PBEsol predicts that VNiPtSi$_{3}$ [I2$_{1}$2$_{1}$2$_{1}$] has a cell volume V of 351.2 Å³ and a number of atoms in the cell of 24.
r²SCAN predicts that NbSi [P2$_{1}$3] has a cell volume V (Z = 4) of 128.3 Å³ and a volume per atom of 16.04 Å³.
r²SCAN predicts that PtCu$_{3}$ [Cmmm] has a cell volume V (Z = 2) of 101.1 Å³.
r²SCAN gives GaAlN$_{2}$ [P3m1] a cell volume V of 43.68 Å³ and a number of formula units Z of 1.
r²SCAN gives Sc$_{3}$Pd$_{2}$Cu [P$\bar{3}$m1] a cell volume V of 211.2 Å³ and a number of formula units Z of 2.
SevenNet-0 (machine-learned potential) gives FeCuZn6 [P4/mmm] (remark: not the ground state) a cell volume V (8 atoms) of 109.2 Å³.
r²SCAN predicts that magnesium hydride [Cmce] has a cell volume V (12 atoms) of 143.6 Å³.
r2SCAN+rVV10 gives NaYCr2N4 [I-4] a cell volume V of 200.8 Å³ and a number of formula units Z of 2.
PBEsol gives cubic SrRuO3 [Pm-3m] (remark: not the ground state) a cell volume V of 59.91 Å³, a number of formula units Z of 1 and a volume per atom of 11.98 Å³.
SevenNet-l3i5 (machine-learned potential) predicts that IrIn2BiO8 [Cmmm] has a cell volume V of 317.0 Å³, a number of atoms in the cell of 24 and a volume per atom of 13.21 Å³.
PET-OMAD-S (machine-learned potential) gives V$_{9}$Se$_{8}$ [P1] a cell volume V (Z = 1) of 274.6 Å³.
PBE gives SrZnSbF [P4/nmm] a cell volume V (8 atoms) of 178.6 Å³.
PBE gives Al2NP [R3m] a cell volume V (hexagonal axes) of 183.6 Å³ and a number of atoms in the cell of 12.
r²SCAN gives MnSc4S7 [Cm] a cell volume V (24 atoms) of 458.4 Å³.
r²SCAN predicts that TiCoPtZn [F$\bar{4}$3m] has a cell volume V (16 atoms) of 219.8 Å³.
vdW-DF3-opt1 predicts that Nb3W2V [P4/mmm] has a cell volume V (6 atoms) of 97.21 Å³.
PBEsol predicts that Sc$_{2}$FeGaC [P4/mmm] has a cell volume V of 72.79 Å³ and a number of formula units Z of 1.
PET-MAD-S 1.6 (machine-learned potential) gives Mg$_{2}$Pt$_{3}$Pd$_{8}$ [P$\bar{1}$] a cell volume V (Z = 1) of 196.7 Å³.
PBEsol gives Au3InSn3 [R-3] a cell volume V (hexagonal axes, 42 atoms) of 1020 Å³ and a volume per atom of 24.28 Å³.
r²SCAN gives Y$_{4}$Ga$_{2}$O [I4/mmm] a cell volume V of 323.0 Å³ and a number of atoms in the cell of 14.
HSE06 gives FeSeS [P2$_{1}$/c] a cell volume V of 180.2 Å³ and a number of atoms in the cell of 12.
r²SCAN predicts that Y$_{2}$RuZn$_{3}$ [R$\bar{3}$m] has a cell volume V (hexagonal axes, 18 atoms) of 326.3 Å³ and a volume per atom of 18.13 Å³.
r²SCAN gives CdGeBi$_{2}$ [I$\bar{4}$2d] a cell volume V (16 atoms) of 557.3 Å³.
PET-OMAD-S (machine-learned potential) predicts that ruthenium monosilicide [P2$_{1}$/c] has a cell volume V of 101.9 Å³ and a number of atoms in the cell of 8.